Simulation summary

crystal & symmetry & theory & result \\
\hline
Zr2GeC & R-3m & vdW-DF3-opt1 & volume of the conventional unit cell (hexagonal axes) 194.8 Å³; number of atoms in the cell 12; volume per atom 16.23 Å³ \\
La2Mo2C3 & C2/m & optB88-vdW & conventional cell volume 233.8 Å³; number of atoms in the cell 14; volume per atom 16.70 Å³ \\